According to DFT (r2SCAN), BiPd2Ca [Pmmn, #59] has an E_hull of 20 meV/atom, a cohesive energy of 3.78 eV atom⁻¹, a total DOS at the Fermi energy of 0.47 per eV per atom, a band value of the electronic specific heat coefficient of 4.40 mJ/(mol K²), a ρ of 8.86 g/cc and a formation enthalpy with spin-orbit coupling of -0.599 eV atom⁻¹. At the DFT (r2SCAN) level, PtPd2Mg3Sc3 [P-62m, #189] shows an E_hull of 23 meV/atom, a cohesive energy of 4.17 eV atom⁻¹, a total DOS at the Fermi energy of 0.70 per eV per atom, a band value of the electronic specific heat coefficient of 14.76 mJ/(mol K²), a ρ of 5.94 g/cc and a formation enthalpy with spin-orbit coupling of -0.712 eV atom⁻¹. According to DFT (r2SCAN), Ga2ScBa [P4/mmm, #123] has an E_hull of 87 meV/atom, a cohesive energy of 3.43 eV atom⁻¹, a total DOS at the Fermi energy of 0.69 per eV per atom, a band value of the electronic specific heat coefficient of 6.48 mJ/(mol K²) and a ρ of 5.33 g/cc. According to DFT (r2SCAN), RhCu [P4/nmm] has an E_hull of 35 meV/atom, a cohesive energy of 4.63 eV atom⁻¹, a total DOS at the Fermi energy of 0.88 per eV per atom, a band value of the electronic specific heat coefficient of 4.14 mJ/(mol K²) and a ρ of 10.87 g/cc. According to DFT (r2SCAN), SrMg2Au2Ge2 [R-3m] has an E_hull of 34 meV/atom, a cohesive energy of 3.41 eV atom⁻¹, a total DOS at the Fermi energy of 0.29 per eV per atom, a band value of the electronic specific heat coefficient of 4.83 mJ/(mol K²), a ρ of 7.34 g/cc and a formation enthalpy with spin-orbit coupling of -0.595 eV atom⁻¹. At the DFT (r2SCAN) level, SnAu3Ca2 [Pmm2, #25] shows an E_hull of 29 meV/atom, a cohesive energy of 3.70 eV atom⁻¹, a total DOS at the Fermi energy of 0.38 per eV per atom, a band value of the electronic specific heat coefficient of 5.40 mJ/(mol K²), a ρ of 9.39 g/cc and a formation enthalpy with spin-orbit coupling of -0.758 eV atom⁻¹. According to DFT (r2SCAN), Ba3Sr3Ge4 [Amm2] has an E_hull of 88 meV/atom, a cohesive energy of 3.30 eV atom⁻¹, a total DOS at the Fermi energy of 0.84 per eV per atom, a band value of the electronic specific heat coefficient of 19.7 mJ/(mol K²) and a ρ of 4.61 g/cc. According to DFT (r2SCAN), CaSrF5 [P4/mmm, #123] has an E_hull of 88 meV/atom, a cohesive energy of 4.74 eV atom⁻¹, a total DOS at the Fermi energy of 0.13 per eV per atom, a band value of the electronic specific heat coefficient of 2.10 mJ/(mol K²) and a ρ of 4.03 g/cc. According to DFT (r2SCAN), Y3RhPt2AlSn2 [Amm2] has an E_hull of 25 meV/atom, a cohesive energy of 5.50 eV atom⁻¹, a total DOS at the Fermi energy of 0.47 per eV per atom, a band value of the electronic specific heat coefficient of 9.90 mJ/(mol K²), a ρ of 9.09 g/cc and a formation enthalpy with spin-orbit coupling of -1.122 eV atom⁻¹. At the DFT (r2SCAN) level, ZnNiMg [Imma, #74] shows an E_hull of 0.0 meV/atom, a cohesive energy of 2.87 eV atom⁻¹, a total DOS at the Fermi energy of 0.42 per eV per atom, a band value of the electronic specific heat coefficient of 2.97 mJ/(mol K²) and a ρ of 5.81 g/cc. At the DFT (r2SCAN) level, PdLa3Ge3 [C2/m, #12] shows an E_hull of 10 meV/atom, a cohesive energy of 4.91 eV atom⁻¹, a total DOS at the Fermi energy of 0.31 per eV per atom, a band value of the electronic specific heat coefficient of 5.18 mJ/(mol K²) and a ρ of 6.93 g/cc. At the r²SCAN+rVV10 level, La2GeP [Cmcm, #63] shows an E_hull of 6 meV/atom, a cohesive energy of 5.40 eV atom⁻¹, a total DOS at the Fermi energy of 0.39 per eV per atom, a band value of the electronic specific heat coefficient of 3.72 mJ/(mol K²) and a ρ of 5.76 g/cc. At the DFT (r2SCAN) level, W3Mn3C [Fd-3m] shows an E_hull of 68 meV/atom, a cohesive energy of 5.87 eV atom⁻¹, a total DOS at the Fermi energy of 0.41 per eV per atom, a band value of the electronic specific heat coefficient of 6.79 mJ/(mol K²), a ρ of 13.54 g/cc and a formation enthalpy with spin-orbit coupling of 0.026 eV atom⁻¹. According to r²SCAN+rVV10, gallium bismuthide (GaBi) [P-1, #2] has an E_hull of 165 meV/atom, a cohesive energy of 2.62 eV atom⁻¹, a total DOS at the Fermi energy of 0.35 per eV per atom, a band value of the electronic specific heat coefficient of 1.66 mJ/(mol K²), a ρ of 8.40 g/cc and a formation enthalpy with spin-orbit coupling of 0.184 eV atom⁻¹. According to r²SCAN+rVV10, PaLa3Rb4Te8 [R-3m, #166] has an E_hull of 13 meV/atom, a cohesive energy of 4.26 eV atom⁻¹, a total DOS at the Fermi energy of 0.34 per eV per atom, a band value of the electronic specific heat coefficient of 13.0 mJ/(mol K²), a ρ of 5.24 g/cc and a formation enthalpy with spin-orbit coupling of -1.574 eV atom⁻¹. According to DFT (r2SCAN), Ti10Sb7 [P-31m] has an E_hull of 0.0 meV/atom, a cohesive energy of 4.37 eV atom⁻¹, a total DOS at the Fermi energy of 0.70 per eV per atom, a band value of the electronic specific heat coefficient of 28.2 mJ/(mol K²), a ρ of 6.88 g/cc and a formation enthalpy with spin-orbit coupling of -0.565 eV atom⁻¹.